Calculated properties

crystal & theory & remark & static dielectric constant \\
\hline
glassy germanium-tellurium-selenium (20 at.% Ge, 21 at.% Te and 59 at.% Se) & r2SCAN+rVV10 & a learned potential made the glass & 11.4 \\
amorphous In32Zn30Ga22Ge16 oxide & r2SCAN & a learned potential made the glass & 14.809 \\
glassy Si-Al-O (cation ratio Si:Al = 63:37) & r2SCAN & a learned potential made the glass & 4.784 \\
amorphous Ta67Hf23Zr10 oxide & r2SCAN & a learned potential made the glass & 18.060 \\
glassy germanium-tellurium-selenium (36 at.% Ge, 28 at.% Te and 36 at.% Se) & r2SCAN & a learned potential made the glass & 15.940 \\
glassy germanium-antimony-tellurium-selenium (50 at.% Ge, 5 at.% Sb, 18 at.% Te and 27 at.% Se) & r2SCAN & a learned potential made the glass & 24.912 \\
glassy Ti-La-O (cation ratio Ti:La = 59:41) & r2SCAN & a learned potential made the glass & 24.634 \\
glassy B-Al-Si-O (cation ratio B:Al:Si = 39:34:27) & r2SCAN & a learned potential made the glass & 4.514 \\